At the PBEsol+DMFT level, TiWZr2Te8 (No. 12) shows an electronic heat capacity coefficient γ of 19.08 mJ/(mol K²).